Computed values

| Formula | Symmetry | Case | Method | Remark | Result |
|---|---|---|---|---|---|
| Cu6TaVSe8 | P-4m2 | - | r2SCAN | - | frequency of the highest polar LO mode 354 cm-1 |
| ordered Sr₀.₇₅Ba₀.₂₅S | Cmmm, #65 | - | PBEsol | - | formation energy per atom -2.18 eV per atom |
| La₂IrGa | P2₁/m, #11 | - | r2SCAN | - | intraband plasma frequency 3.20 eV; square root of the mean-square Fermi velocity 3.56 ×10⁵ m/s; bulk resistivity × electron mean free path 18.4 ×10⁻¹⁶ Ω m²; smallest principal plasma frequency 2.72 eV; max. plasma freq. 3.90 eV; ρλ along the most favorable axis 13.5 ×10⁻¹⁶ Ω m² |
| SmY2Ta3O12 | C2/c | - | HSE06 | 4f levels left out | calculated band gap in the presence of spin-orbit coupling 5.70 eV |
| SrYCuTeSe2 | Cmcm | - | r²SCAN+rVV10 shifted to the HSE06 gap | - | a-axis refractive index at 589 nm 2.88; n (E ∥ b, λ = 589 nm) 2.79; n (E ∥ c, λ = 589 nm) 2.94 |
| SrPdPt₂O₆ | Cmmm, #65 | - | r2SCAN | - | strontium phonon band centre 158 cm-1; palladium phonon band centre 196 cm-1; platinum phonon band centre 193 cm-1; oxygen phonon band centre 495 cm-1 |
| Zr₂MnFe₃ | R3̄m, #166 | (202̄5) slab | r2SCAN | - | WF 3.58 eV |
| KCu₃Se₂ | C2/m, #12 | neutral vacancy on the Se sublattice (6-fold site), 36-atom host supercell | r2SCAN | - | mean outward NN displacement Δr around the defect -0.207 angstrom; maximum host-atom displacement 0.861 angstrom |
| Y₃ScO₆ | R3̄, #148 | - | r2SCAN | - | percentage lattice strain Δa/a at 1% volume dilatation 0.30; per cent change in c-axis length for a unit-cell volume change of 1 per cent 0.40 |
| Mg₂Ta₉Be₃₆C₂₈ | P4/mmm, #123 | - | r2SCAN | - | ρ 6.42 g/cc; decomposition energy (negative if stable) 29 meV per atom; cohesive energy (E_coh) 6.01 eV per atom; density of states at the Fermi level 0.07 per eV per atom |
| Ba2BiSbO6 | C2/m | interstitial H, in the growth that favours it most | r²SCAN with HSE06 band edges | - | defect formation energy ΔH_D,q (q = -1, E_F = E_V) 4.50 eV |
| NiSi3P4 | I-42m | - | r2SCAN | - | highest lattice vibrational frequency 521 cm-1; highest LO phonon frequency at Γ 519 cm-1; ⟨ω_ph⟩ 322 cm-1; Debye characteristic temperature from the first moment of the phonon spectrum 618 K; largest phonon band gap 17 cm-1; zero-point energy (ZPE) 59.9 meV per atom |
| Cr₅B₂ | P4/mbm, #127 | - | r2SCAN | - | mean atomic volume 10.7 Å3/atom |
| VW₁₄Mo | Cmmm, #65 | - | r2SCAN | - | real part of the dielectric function at 633 nm 1.7; optical dielectric constant (imaginary part, 633 nm) 26 |
| SeS₂ | C2, #5 | - | r²SCAN+rVV10 | - | V_zz at the Se nucleus -66.4 ×10²¹ V/m²; asymmetry parameter of the electric field gradient at Se 0.34; V_zz at the S nucleus -26.4 ×10²¹ V/m²; asymmetry parameter of the electric field gradient at S 0.50; modulus of the sulfur nuclear quadrupole coupling e²Qq/h 44.3 MHz; highest nuclear quadrupole resonance frequency of sulfur 23.1 MHz |
| C₅H₁₁CuNO₇S | P2₁, #4 | - | r²SCAN+rVV10 | - | stiffness matrix element C11 46.0 GPa; stiffness matrix element C12 11.6 GPa; stiffness matrix element C13 16.6 GPa; stiffness matrix element C22 30.0 GPa; stiffness matrix element C23 18.9 GPa; stiffness matrix element C33 40.9 GPa |